Simulation summary

cubic Ti2PtAl (F-43m) by r²SCAN -> energy above hull (E_hull) 2 meV/atom, E_coh per atom 5.46 eV/atom, total density of states (TDOS) at EF 0.13 per eV per atom, unrenormalised electronic heat capacity coefficient 1.28 mJ/(mol K²), volumetric mass density 8.48 g/cm³, DFT+SOC formation energy -0.801 eV/atom